DFT results

r2SCAN meta-GGA gives CoTi2B2 (space group Cmmm, orthorhombic) a volume of the unit cell of 104.7 Å³ and a number of formula units Z of 2.

SevenNet-l3i5 (machine-learned potential) gives GaInZn2 (space group P4/mmm, tetragonal) a volume of the unit cell of 77.52 Å³, a number of atoms in the cell of 4 and a volume per atom of 19.38 Å³.

SevenNet-l3i5 (machine-learned potential) predicts that Zn2Pt3 (space group R-3m, rhombohedral) has a volume of the unit cell (hexagonal axes, Z = 3) of 225.3 Å³ and a volume per atom of 15.02 Å³.

PET-MAD-S 1.6 (machine-learned potential) gives B3SbAs2 (space group Imm2, orthorhombic) a volume of the unit cell of 180.8 Å³ and a number of formula units Z of 2.

DFT (PBEsol) predicts that NbLi3O4 (space group I-42m, tetragonal) has a volume of the unit cell of 180.9 Å³ and a number of atoms in the cell of 16.

r2SCAN meta-GGA predicts that cubic Laves phase Fe2Gd has a volume of the unit cell of 402.5 Å³ and a number of formula units Z of 8.

SevenNet-0 (machine-learned potential) gives BiPO4 (space group Cmcm, orthorhombic) a volume of the unit cell of 332.4 Å³, a number of formula units Z of 4 and a volume per atom of 13.85 Å³.

DFT (PBE) gives monoclinic ZrO2 a volume of the unit cell of 144.3 Å³ and a number of formula units Z of 4.

HSE06 hybrid DFT predicts that thortveitite-type In2Ge2O7 (space group C2/m) has a volume of the unit cell of 285.1 Å³ and a number of atoms in the cell of 22.

r2SCAN meta-GGA gives Mo6NaSe6S2 (space group R-3, rhombohedral) a volume of the unit cell (hexagonal axes) of 940.5 Å³, a number of atoms in the cell of 45 and a volume per atom of 20.90 Å³.

r2SCAN meta-GGA gives BaCu2Ga (space group R-3m) a volume of the unit cell (hexagonal axes) of 269.6 Å³, a number of formula units Z of 3 and a volume per atom of 22.47 Å³.

r2SCAN meta-GGA gives RhHfGe (space group P-62m, hexagonal) a volume of the unit cell of 146.3 Å³, a number of atoms in the cell of 9 and a volume per atom of 16.25 Å³.

r²SCAN+rVV10 gives RuO4 (space group I-43m, cubic) a volume of the unit cell (Z = 2) of 164.2 Å³.

HSE06 hybrid DFT predicts that NbSe2Cl2 (space group C2/m, monoclinic) has a volume of the unit cell of 569.0 Å³ and a number of formula units Z of 4.

MACE-MPA-0 (machine-learned potential) gives cubic TiS2 a volume of the unit cell of 963.5 Å³ and a number of formula units Z of 16.

r²SCAN+rVV10 gives MoZrHfTe6 (space group P3m1, trigonal) a volume of the unit cell (Z = 1) of 257.5 Å³.

r2SCAN meta-GGA gives Hf2ScHgN2 (space group P-3m1, trigonal) a volume of the unit cell (6 atoms) of 88.86 Å³.

r2SCAN meta-GGA predicts that CuTlSb2Se4 (space group R3m, rhombohedral) has a volume of the unit cell (hexagonal axes) of 633.1 Å³ and a number of formula units Z of 3.

r2SCAN meta-GGA predicts that W7Ta (space group Immm, orthorhombic) has a volume of the unit cell (Z = 2) of 258.0 Å³ and a volume per atom of 16.12 Å³.

rev-vdW-DF2 predicts that Ti2VS4Te2 (space group P3m1) has a volume of the unit cell (Z = 1) of 191.8 Å³.

r²SCAN+rVV10 gives CaHBr (space group P4/nmm, tetragonal) a volume of the unit cell (Z = 2) of 115.7 Å³.

DFT (PBEsol) gives γ-Si3N4 (space group Fd-3m, cubic) a volume of the unit cell of 464.2 Å³ and a number of formula units Z of 8.

r2SCAN meta-GGA predicts that Ir2Ru2TiHf2Lu (space group R-3m, rhombohedral) has a volume of the unit cell (hexagonal axes, Z = 3) of 404.4 Å³ and a volume per atom of 16.85 Å³.

r2SCAN meta-GGA predicts that hexagonal antiperovskite Ba3LiN has a volume of the unit cell of 411.1 Å³, a number of atoms in the cell of 10 and a volume per atom of 41.11 Å³.

EAM (force field) predicts that MgTaCu4 (space group F-43m) has a volume of the unit cell (24 atoms) of 347.2 Å³.

SevenNet-0 (machine-learned potential) gives Zn3CuO4 (space group P-43m) a volume of the unit cell (8 atoms) of 98.16 Å³.

DFT (PBEsol) gives TiSi2 (space group I4/mmm, tetragonal) a volume of the unit cell (6 atoms) of 83.55 Å³ and a volume per atom of 13.92 Å³.

PET-OMat-S (machine-learned potential) gives GeB2Se4 (space group I422, tetragonal) a volume of the unit cell (Z = 2) of 283.9 Å³.

PET-OMat-S+D3(BJ) (machine-learned potential) gives perovskite KMgF3 (space group Pm-3m) a volume of the unit cell of 64.75 Å³ and a number of formula units Z of 1.

r²SCAN+rVV10 predicts that CH2N4 (space group P1, triclinic) has a volume of the unit cell (Z = 1) of 70.07 Å³.

WC predicts that WO3 (space group Im-3, cubic) has a volume of the unit cell of 111.0 Å³ and a number of formula units Z of 2.

r2SCAN meta-GGA gives HfBaS3 (space group R-3c, rhombohedral) a volume of the unit cell (hexagonal axes, Z = 6) of 740.8 Å³.